Calculated properties

Crystal; Symmetry; Theory; Result
Cl4PdS; C2/c, #15; r2SCAN+rVV10; "unit cell volume 918.5 Å³; number of atoms in the cell 24"
LaP2Pt2Sr; P-3m1, #164; PBEsol; unit cell volume (6 atoms) 126.6 Å³